Simulation summary

[DFT-r2SCAN] Nb4BaK3O12 (Im-3m, No. 229), point defect v_{O} (q = 0): vacancy-induced Δμ_tot = 0.00 Bohr magnetons